compound  space group  theory  remark  result
orthorhombic LaSn$_{2}$Bi$_{2}$  No. 63  r²SCAN+rVV10  -  resistivity times mean free path along worst axis 21.3 ×10⁻¹⁶ Ω m²
delta-AuSn  No. 194  SOGGA  -  lowest optical phonon at the zone centre (negative if imaginary) 56.11 cm⁻¹
monoclinic BiAlTe$_{3}$  No. 11  r²SCAN+rVV10  without LO-TO splitting  highest zone-center phonon 393 cm⁻¹
orthorhombic Cs$_{2}$AgVS$_{4}$  No. 70  optB86b-vdW  -  formation energy -1.1 eV per atom